Compound; Space group; Theory; Mean separation ⟨d⟩ between scandium and its 4 closest neighbors [Å]
Al1 As3 Sc4 Se3; Pmm2; r2SCAN; 2.607